{"formula": "LaNbO4", "sg": "Cmmm, #65", "xc": "SevenNet-l3i5 (machine-learned potential)", "conventional cell volume [Å³]": 182.5, "number of atoms in the cell": 12, "volume per atom [Å³]": 15.21}
{"formula": "HgIn2SnI4", "sg": "C2/m, #12", "xc": "GGA-PBEsol", "conventional cell volume (16 atoms) [Å³]": 564.8}
{"formula": "wurtzite ZnTe", "sg": "P6_3mc, #186", "xc": "GGA-PBE", "conventional cell volume [Å³]": 117.1, "number of atoms in the cell": 4, "volume per atom [Å³]": 29.28}
{"formula": "Lu5ScZn5Si", "sg": "Cmm2, #35", "xc": "MACE-MPA-0 (machine-learned potential)", "conventional cell volume (24 atoms) [Å³]": 492.1, "volume per atom [Å³]": 20.50}
{"formula": "Ni2GeSi", "sg": "Cm, #8", "xc": "PET-OMat-S (machine-learned potential)", "conventional cell volume [Å³]": 412.2, "number of formula units Z": 8, "volume per atom [Å³]": 12.88}
{"formula": "CdSiAsP", "sg": "I2_12_12_1, #24", "xc": "vdW-DF2", "conventional cell volume (Z = 4) [Å³]": 399.4, "volume per atom [Å³]": 24.96}
{"formula": "Th2AsPTe2", "sg": "P-4m2, #115", "xc": "GGA-PBEsol", "conventional cell volume (6 atoms) [Å³]": 155.3}
{"formula": "Sn2Si4C3Ge3", "sg": "Cm, #8", "xc": "GGA-PBEsol", "conventional cell volume (24 atoms) [Å³]": 401.3}
{"formula": "BeCdO2", "sg": "I-42d, #122", "xc": "CHGNet 0.3.0 (machine-learned potential)", "conventional cell volume (16 atoms) [Å³]": 171.9}
{"formula": "HfPt2P2", "sg": "P-3m1, #164", "xc": "rMS-RPBEl", "conventional cell volume [Å³]": 83.40, "number of atoms in the cell": 5}
{"formula": "Pb2TiSnO6", "sg": "Fm-3m", "xc": "GGA-PBEsol", "conventional cell volume (Z = 4) [Å³]": 511.4}
{"formula": "V3Cr3Mn2", "sg": "Pmmm", "xc": "r²SCAN", "conventional cell volume (Z = 1) [Å³]": 103.7}
{"formula": "TiV2CN2", "sg": "Cm, #8", "xc": "SevenNet-l3i5 (machine-learned potential)", "conventional cell volume (Z = 2) [Å³]": 111.1}
{"formula": "GaAlSb2", "sg": "R3m, #160", "xc": "PBE+D3(BJ)", "conventional cell volume (hexagonal axes) [Å³]": 351.5, "number of atoms in the cell": 12}
{"formula": "CuO", "sg": "C2/c, #15", "xc": "r2SCAN+U", "conventional cell volume [Å³]": 635.5, "number of atoms in the cell": 64, "volume per atom [Å³]": 9.930}
{"formula": "rock-salt SrO", "sg": "Fm-3m, #225", "xc": "GGA-PBEsol", "conventional cell volume [Å³]": 135.3, "number of formula units Z": 4, "volume per atom [Å³]": 16.92}